r2SCAN run on Co1 Zn2 Zr1 [Cmcm] finished: E_above_hull = 107 meV per atom, cohesion energy = 3.52 eV atom⁻¹, DOS(EF) = 0.70 per eV per atom, bare electronic specific heat coefficient γ = 6.64 mJ/(mol K²), ρ_calc = 7.72 g cm⁻³
r2SCAN run on B1 Ca1 Ge2 Ru2 [P4/mmm] finished: E_above_hull = 32 meV per atom, cohesion energy = 5.26 eV atom⁻¹, DOS(EF) = 0.35 per eV per atom, bare electronic specific heat coefficient γ = 4.98 mJ/(mol K²), ρ_calc = 6.98 g cm⁻³
r2SCAN run on Cu2 O4 Pd1 [P-1] finished: Cv (T = 50 K) = 16.8 J/(mol K), Cv (T = 100 K) = 51.8 J/(mol K), Cv (T = 200 K) = 107.8 J/(mol K), Cv (T = 298 K) = 136.5 J/(mol K), Cv (T = 600 K) = 163.1 J/(mol K), Cv (T = 1000 K) = 170.1 J/(mol K)
PBEsol+DMFT run on Mg1 Mo2 Si2 [P4/mbm] finished: electronic specific heat coefficient Cel/T = 2.435 mJ/(mol K²)